DFT results

Within SevenNet-0 (machine-learned potential), Ge7Sn (space group Cm) is found to have a unit cell volume of 405.4 Å³ and a number of formula units Z of 2.